First-principles data

Within r²SCAN, CaAu6Ge2 (P4/mmm, No. 123) is found to have a distance to the convex hull of 46 meV/atom, a cohesive energy (E_coh) of 3.63 eV per atom, a density of states at the Fermi energy of 0.29 per eV per atom, a Sommerfeld constant without mass enhancement of 6.21 mJ/(mol K²), a density of 13.15 g/cm3 and an E_form (SOC) of -0.257 eV per atom. BaRhBiAs (P4/nmm, No. 129) was studied in r2SCAN+rVV10, where its distance to the convex hull equals 87 meV/atom, its cohesive energy (E_coh) equals 4.22 eV per atom, its density of states at the Fermi energy equals 0.62 per eV per atom, its Sommerfeld constant without mass enhancement equals 5.84 mJ/(mol K²), its density equals 7.94 g/cm3 and its E_form (SOC) equals -0.805 eV per atom. ScHfFeNi (P4mm, No. 99) was studied in r²SCAN, where its distance to the convex hull equals 96 meV/atom, its cohesive energy (E_coh) equals 5.18 eV per atom, its density of states at the Fermi energy equals 0.47 per eV per atom, its Sommerfeld constant without mass enhancement equals 4.40 mJ/(mol K²), its density equals 8.98 g/cm3 and its E_form (SOC) equals -0.261 eV per atom. Within r²SCAN, NiAu4Sn10 (R-3m, No. 166) is found to have a distance to the convex hull of 65 meV/atom, a cohesive energy (E_coh) of 3.44 eV per atom, a density of states at the Fermi energy of 0.42 per eV per atom, a Sommerfeld constant without mass enhancement of 14.7 mJ/(mol K²), a density of 9.30 g/cm3 and an E_form (SOC) of -0.049 eV per atom. La8PdZn2 (C2/m, No. 12) was studied in r²SCAN, where its distance to the convex hull equals 35 meV/atom, its cohesive energy (E_coh) equals 3.76 eV per atom, its density of states at the Fermi energy equals 0.99 per eV per atom, its Sommerfeld constant without mass enhancement equals 25.6 mJ/(mol K²) and its density equals 6.62 g/cm3. TlMgRu2O8 (C2/m) was studied in r²SCAN, where its distance to the convex hull equals 124 meV/atom, its cohesive energy (E_coh) equals 4.45 eV per atom, its density of states at the Fermi energy equals 0.30 per eV per atom, its Sommerfeld constant without mass enhancement equals 8.6 mJ/(mol K²), its density equals 4.73 g/cm3 and its E_form (SOC) equals -1.172 eV per atom. Y2MgRu (Pnma, No. 62) was studied in r²SCAN, where its distance to the convex hull equals 71 meV/atom, its cohesive energy (E_coh) equals 4.28 eV per atom, its density of states at the Fermi energy equals 0.56 per eV per atom, its Sommerfeld constant without mass enhancement equals 5.24 mJ/(mol K²) and its density equals 4.94 g/cm3. PdAuGa (P-62m, No. 189) was studied in r²SCAN, where its distance to the convex hull equals 0.0 meV/atom, its cohesive energy (E_coh) equals 3.90 eV per atom, its density of states at the Fermi energy equals 0.18 per eV per atom, its Sommerfeld constant without mass enhancement equals 1.29 mJ/(mol K²), its density equals 13.1 g/cm3 and its E_form (SOC) equals -0.444 eV per atom. Within r²SCAN, Mn2Sn (P63/mmc, No. 194) is found to have a distance to the convex hull of 45 meV/atom, a cohesive energy (E_coh) of 3.25 eV per atom, a density of states at the Fermi energy of 0.51 per eV per atom, a Sommerfeld constant without mass enhancement of 3.57 mJ/(mol K²), a density of 7.13 g/cm3 and an E_form (SOC) of -0.013 eV per atom. Li2MnVSe4 (P2/m) was studied in r²SCAN, where its distance to the convex hull equals 12 meV/atom, its cohesive energy (E_coh) equals 3.73 eV per atom, its density of states at the Fermi energy equals 0.33 per eV per atom, its Sommerfeld constant without mass enhancement equals 6.24 mJ/(mol K²) and its density equals 4.80 g/cm3. LaRhSi2 (Pnma, No. 62) was studied in r²SCAN, where its distance to the convex hull equals 28 meV/atom, its cohesive energy (E_coh) equals 5.64 eV per atom, its density of states at the Fermi energy equals 0.44 per eV per atom, its Sommerfeld constant without mass enhancement equals 4.16 mJ/(mol K²) and its density equals 6.48 g/cm3. Within r²SCAN, CaMgAu2Al2 (P-3m1, No. 164) is found to have a distance to the convex hull of 19 meV/atom, a cohesive energy (E_coh) of 3.59 eV per atom, a density of states at the Fermi energy of 0.33 per eV per atom, a Sommerfeld constant without mass enhancement of 4.62 mJ/(mol K²), a density of 7.00 g/cm3 and an E_form (SOC) of -0.648 eV per atom. RbBaCrS4 (P21/m) was studied in r2SCAN+rVV10, where its distance to the convex hull equals 75 meV/atom, its cohesive energy (E_coh) equals 4.11 eV per atom, its density of states at the Fermi energy equals 0.35 per eV per atom, its Sommerfeld constant without mass enhancement equals 5.81 mJ/(mol K²) and its density equals 3.50 g/cm3. Within r²SCAN, BaSr2Zn2 (C2/m) is found to have a distance to the convex hull of 67 meV/atom, a cohesive energy (E_coh) of 1.81 eV per atom, a density of states at the Fermi energy of 0.92 per eV per atom, a Sommerfeld constant without mass enhancement of 10.85 mJ/(mol K²) and a density of 3.80 g/cm3. Within r²SCAN, Mg16Al12Sn (Cm) is found to have a distance to the convex hull of 32 meV/atom, a cohesive energy (E_coh) of 2.55 eV per atom, a density of states at the Fermi energy of 0.36 per eV per atom, a Sommerfeld constant without mass enhancement of 24.6 mJ/(mol K²), a density of 2.40 g/cm3 and an E_form (SOC) of -0.010 eV per atom. Within r²SCAN, Y3NiIn3Si2 (P-62m, No. 189) is found to have a distance to the convex hull of 96 meV/atom, a cohesive energy (E_coh) of 4.38 eV per atom, a density of states at the Fermi energy of 0.50 per eV per atom, a Sommerfeld constant without mass enhancement of 10.71 mJ/(mol K²) and a density of 6.36 g/cm3.